First-principles data

When Na2TaNbO6 (space group R3, no. 146) is calculated with PBEsol, the volume of the unit cell (hexagonal axes) is 356.7 Å³, the number of formula units Z is 3 and the volume per atom is 11.89 Å³.
We ran MACE-MPA-0 (machine-learned potential) on CdSn2ZnO4 (space group Pmm2, no. 25) (remark: doubtful: it relaxed to a cell whose proportions differ from the given one's by over 8%) and found that its volume of the unit cell is 129.3 Å³ and its number of formula units Z is 1.
When CaAg2Si2 (space group I4/mmm, no. 139) is calculated with r2SCAN+rVV10, the volume of the unit cell is 188.2 Å³ and the number of formula units Z is 2.
When Sc4HfZr3 (space group C2/m, no. 12) is calculated with r2SCAN, the volume of the unit cell is 378.6 Å³ and the number of formula units Z is 2.
We ran r2SCAN on cubic perovskite SrWO3 and found that its volume of the unit cell (5 atoms) is 63.45 Å³ and its volume per atom is 12.69 Å³.
We ran PBEsol on La4Au2Zn3Ag3 (space group Fmm2, no. 42) and found that its volume of the unit cell (48 atoms) is 1086 Å³.
We ran r2SCAN on Mg3ZrRh4 (space group P4/mmm, no. 123) and found that its volume of the unit cell is 123.3 Å³, its number of formula units Z is 1 and its volume per atom is 15.41 Å³.
When Nb2RuCu (space group P4/mmm) is calculated with r2SCAN+rVV10, the volume of the unit cell (Z = 1) is 60.09 Å³.